Simulation summary

Calculations on Ir3 La6 O1 (Cmc21, #36) with r²SCAN yield a C11 of 98.9 GPa, a C12 of 38.2 GPa, a C13 of 47.5 GPa, a C22 of 101 GPa, a C23 of 44.8 GPa and a C33 of 120 GPa.